DFT results

Ge1 Si1 Ti1 (F222)
functional: PET-OMat-S (machine-learned potential)
conventional cell volume (24 atoms): 363.9 Å³

germanium(II) sulfide (Pmma)
functional: r2SCAN+rVV10
conventional cell volume (Z = 2): 105.4 Å³